Simulation summary

compound	symmetry	method	result
tetragonal AuPd2In2	I4mm, tetragonal	GGA-PBEsol	unit cell volume (10 atoms) 180.2 Å³; volume per atom 18.02 Å³
monoclinic Na3NiF6	P2_1/c, monoclinic	r²SCAN+U	unit cell volume 237.2 Å³; number of formula units Z 2
monoclinic Li8Cd4InSn2SbTe16	Pm, monoclinic	r²SCAN	unit-cell volume (Z = 1) 1068 Å³; volume per atom 33.36 Å³
PtNiGe2	Pmc21	MACE-MPA-0 (machine-learned potential)	unit-cell volume 122.4 Å³; number of formula units Z 2
monoclinic VOF	P2_1/m, monoclinic	r²SCAN+rVV10	unit cell volume 59.64 Å³; number of atoms in the cell 6
Sb2Ga2NAs3	P3m1	r²SCAN	unit cell volume 201.9 Å³; number of atoms in the cell 8
rhombohedral Cd3Mg2Se2Te3	R3m, rhombohedral	HISS	cell volume V (hexagonal axes) 947.1 Å³; number of formula units Z 3; volume per atom 31.57 Å³
BP	P63/mmc	LDA	cell volume V (Z = 2) 61.59 Å³; volume per atom 15.40 Å³
monoclinic La6SbAs5	C2/m, monoclinic	PET-OMAD-S (machine-learned potential)	cell volume 715.8 Å³; number of atoms in the cell 24
Ag2CdZrS4	I-42m	HSE	volume of the conventional unit cell (Z = 2) 398.6 Å³
cubic Rh3PdIn4	Im-3m, cubic	r²SCAN+rVV10	cell volume 263.8 Å³; number of formula units Z 2; volume per atom 16.49 Å³
trigonal KTlS	P3m1, trigonal	GGA-PBEsol	volume of the conventional unit cell (Z = 1) 93.09 Å³
tetragonal Mg2Pt9Ru	P4/mmm, tetragonal	PET-OMat-S (machine-learned potential)	unit cell volume 184.7 Å³; number of formula units Z 1; volume per atom 15.39 Å³
triclinic Se5S3	P1, triclinic	r²SCAN+D3(BJ)	volume of the unit cell (8 atoms) 219.5 Å³
rhombohedral Mg2Cr3VS8	R-3m, rhombohedral	r²SCAN	unit cell volume (hexagonal axes, Z = 3) 796.7 Å³; volume per atom 18.97 Å³
orthorhombic KAc2CuSe4	Cmcm, orthorhombic	r²SCAN+rVV10	volume of the conventional unit cell 980.8 Å³; number of formula units Z 4; volume per atom 30.65 Å³
Cs4NaNp3O12	Immm	r²SCAN	conventional cell volume (40 atoms) 699.6 Å³
rhombohedral BaAl2As2	R-3m, rhombohedral	GGA-PBEsol	unit-cell volume (hexagonal axes, Z = 3) 388.7 Å³
rhombohedral NiFe	R-3m, rhombohedral	GGA-PBEsol	unit cell volume (hexagonal axes) 129.7 Å³; number of formula units Z 6
monoclinic TiTaNbN3	C2/m, monoclinic	PET-MAD-S 1.6 (machine-learned potential)	cell volume V (24 atoms) 247.1 Å³; volume per atom 10.30 Å³
GeSi7	Pm	PET-MAD-S 1.6 (machine-learned potential)	cell volume (8 atoms) 163.8 Å³
tetragonal La2MnCo3P4	P-4m2, tetragonal	GGA-PBEsol	unit cell volume 146.1 Å³; number of atoms in the cell 10
Y2Ni2Cu15	C2/m	r²SCAN	unit cell volume (Z = 2) 502.7 Å³
monoclinic Y3Te2S2	C2/m, monoclinic	GGA-PBEsol	cell volume 374.0 Å³; number of atoms in the cell 14